{"formula": "rock-salt LaSe", "sg": "Fm-3m", "case": "+0.5% biaxial strain in the (001) plane", "xc": "PET-OMat-S (machine-learned potential)", "strain energy per atom [meV atom⁻¹]": 0.800, "mean in-plane normal stress in the tension-positive convention [GPa]": 0.884}
{"formula": "trigonal ordered Ga₀.₅Al₀.₅P", "sg": "P3m1", "case": "ε_biax = -1% in the (0001) plane", "xc": "PBEsol+D3", "strain energy per atom [meV atom⁻¹]": 2.456, "mean in-plane normal stress in the tension-positive convention [GPa]": -2.005}
{"formula": "rock-salt LaS", "sg": "Fm-3m", "case": "+1% biaxial strain in the (001) plane", "xc": "PET-OMAD-S (machine-learned potential)", "strain energy per atom [meV atom⁻¹]": 3.582, "mean in-plane normal stress in the tension-positive convention [GPa]": 2.377}
{"formula": "trigonal Ge₅Si₇", "sg": "P3m1", "case": "ε_biax = -1% in the (10-10) plane", "xc": "PET-OMat-S (machine-learned potential)", "strain energy per atom [meV atom⁻¹]": 2.386, "mean in-plane normal stress in the tension-positive convention [GPa]": -1.758}
{"formula": "tetragonal iridium oxide (IrO₂)", "sg": "P4₂/mnm", "case": "ε_biax = +2.4% in the (001) plane", "xc": "SevenNet-l3i5 (machine-learned potential)", "strain energy per atom [meV atom⁻¹]": 13.34, "mean in-plane normal stress in the tension-positive convention [GPa]": 7.795}
{"formula": "GeSiO4", "sg": "I-4", "case": "-1.2% biaxial strain in the (110) plane", "xc": "GGA-PBEsol", "strain energy per atom [meV atom⁻¹]": 1.268, "mean in-plane normal stress in the tension-positive convention [GPa]": -0.866}
{"formula": "rhombohedral ordered Sc₀.₅Al₀.₅N", "sg": "R-3m", "case": "ε_biax = -0.8% in the (0001) plane", "xc": "SevenNet-l3i5 (machine-learned potential)", "strain energy per atom [meV atom⁻¹]": 1.908, "mean in-plane normal stress in the tension-positive convention [GPa]": -3.880}
{"formula": "monoclinic FeNiSi₂", "sg": "P2₁", "case": "ε_biax = -4.5% in the (001) plane", "xc": "LDA", "strain energy per atom [meV atom⁻¹]": 63.31, "mean in-plane normal stress in the tension-positive convention [GPa]": -22.44}